| Formula | Symmetry | Theory | Result |
|---|---|---|---|
| Mg$_{2}$STe | I$\bar{4}$2d | r²SCAN0 | cell volume 436.6 Å³; number of formula units Z 4 |
| Au$_{4}$CuMg$_{2}$ | I4/mmm | r²SCAN+rVV10 | cell volume 243.9 Å³; number of formula units Z 2; volume per atom 17.42 Å³ |
| α-CTa$_{2}$ | P$\bar{3}$m1 | r²SCAN+rVV10 | cell volume (3 atoms) 41.13 Å³ |
| CaAl2Sn2 | P-3m1 | r²SCAN | cell volume (5 atoms) 131.3 Å³ |
| hawleyite (CdS) | - | PET-OMat-S+D3(BJ) (machine-learned potential) | cell volume (Z = 4) 201.5 Å³ |
| Pt5Cu7 | C2/m | GGA-PBEsol | cell volume (Z = 2) 313.1 Å³ |
| Ni4GeSi | Pmn21 | SevenNet-0 (machine-learned potential) | cell volume (12 atoms) 137.0 Å³ |
| Ga$_{2}$Y$_{3}$Zn | P$\bar{3}$m1 | r²SCAN | cell volume 271.3 Å³; number of formula units Z 2 |